First-principles data

Q: What does BEEF-vdW give for pyrite-type OsTe2?
A: The unit-cell volume is 274.8 Å³, the number of atoms in the cell is 12 and the volume per atom is 22.90 Å³.

Task: estimate the r2SCAN result for RhMn (space group R-3m, no. 166) (remark: not the ground state; doubtful).
Answer: cell volume (hexagonal axes) 146.2 Å³ and number of formula units Z 6

Q: What does LDA give for BN (space group P-6m2, no. 187)?
A: The unit-cell volume is 34.27 Å³ and the number of atoms in the cell is 4.

Q: What does r2SCAN give for Zn2GeS4 (space group I-42m)?
A: The unit cell volume is 297.4 Å³ and the number of formula units Z is 2.